{"compound": "triclinic CuSO4·H2O", "space_group": "P-1", "method": "r²SCAN+U+rVV10", "Vzz(S) [×10²¹ V/m²]": -1.94, "EFG asymmetry (S)": 0.77, "magnitude of the S quadrupole coupling constant [MHz]": 3.26, "maximum sulfur nuclear quadrupole resonance (NQR) frequency [MHz]": 1.78}